Computed values

Calculations on holes in the valence band of Mg3CrN4 (Pmn2_1) with HSE06 + SOC yield a highest power factor over relaxation time (300 K) of 17 ×10¹⁰ W/(m K² s), a highest power factor over relaxation time (600 K) of 32 ×10¹⁰ W/(m K² s) and a highest power factor over relaxation time (900 K) of 39 ×10¹⁰ W/(m K² s).
Calculations on holes in BaCdSbF (P4/nmm) with r2SCAN + SOC (remark: The undoped crystal's own electrons and holes change the coefficient by 10 μV/K or more up to 10¹⁹ per cm³ at 600 K and up to 10¹⁹ at 900 K, and the second set's often at heavier doping and lower temperature too. Those values, of which some even have their sign reversed, hang on the gap, and on giving electrons and holes the same relaxation time. r2SCAN usually makes a gap too narrow. HSE06 gives these bands a gap of 0.65 eV) yield a highest power factor over relaxation time (300 K) of 5.3 ×10¹⁰ W/(m K² s), a highest power factor over relaxation time (600 K) of 16 ×10¹⁰ W/(m K² s) and a highest power factor over relaxation time (900 K) of 31 ×10¹⁰ W/(m K² s).
With r2SCAN + SOC, we obtain for electrons as charge carriers in Dion–Jacobson RbNdTa2O7 (P4/mmm) a highest power factor over relaxation time (300 K) of 5.3 ×10¹⁰ W/(m K² s), a highest power factor over relaxation time (600 K) of 13 ×10¹⁰ W/(m K² s) and a highest power factor over relaxation time (900 K) of 23 ×10¹⁰ W/(m K² s).
With r2SCAN + SOC, we obtain for electrons as charge carriers in SrHfGeO5 (C2/c) a highest power factor over relaxation time (300 K) of 2.8 ×10¹⁰ W/(m K² s), a highest power factor over relaxation time (600 K) of 7.5 ×10¹⁰ W/(m K² s) and a highest power factor over relaxation time (900 K) of 13 ×10¹⁰ W/(m K² s).
With HSE06 + SOC, we obtain for holes in the valence band of strontium aluminate (SrAl2O4) (C2) (remark: The holes are so heavy that they may hop rather than move in bands, which the calculation assumes) a highest power factor over relaxation time (300 K) of 10 ×10¹⁰ W/(m K² s), a highest power factor over relaxation time (600 K) of 11 ×10¹⁰ W/(m K² s) and a highest power factor over relaxation time (900 K) of 11 ×10¹⁰ W/(m K² s).
With r2SCAN + SOC, we obtain for holes in the valence band of InAsS3 (Cmc2_1) (remark: The undoped crystal's own electrons and holes change the coefficient by 10 μV/K or more up to 10¹⁸ per cm³ at 900 K, and the second set's often at heavier doping and lower temperature too. Those values hang on the gap, and on giving electrons and holes the same relaxation time. r2SCAN usually makes a gap too narrow. HSE06 gives these bands a gap of 1.48 eV) a highest power factor over relaxation time (with a coefficient of at least 100 microvolt per K, 300 K) of 16 ×10¹⁰ W/(m K² s).
With r2SCAN + SOC, we obtain for electrons as charge carriers in HgGeSe (C2/m) (remark: The undoped crystal's own electrons and holes change the coefficient by 10 μV/K or more up to 10²¹ per cm³ at 300 K, up to 10²¹ at 600 K and up to 10²¹ at 900 K, and the second set's often at heavier doping and lower temperature too. Those values hang on the overlap, and on giving electrons and holes the same relaxation time. r2SCAN can close a real gap. HSE06 gives these bands no gap) a highest power factor over relaxation time (300 K) of 4.3 ×10¹⁰ W/(m K² s), a highest power factor over relaxation time (600 K) of 16 ×10¹⁰ W/(m K² s) and a highest power factor over relaxation time (900 K) of 31 ×10¹⁰ W/(m K² s).
With r2SCAN + SOC, we obtain for electrons as charge carriers in K2Au2SnS4 (P-1) a highest power factor over relaxation time (300 K) of 3.6 ×10¹⁰ W/(m K² s), a highest power factor over relaxation time (600 K) of 9.4 ×10¹⁰ W/(m K² s) and a highest power factor over relaxation time (900 K) of 15 ×10¹⁰ W/(m K² s).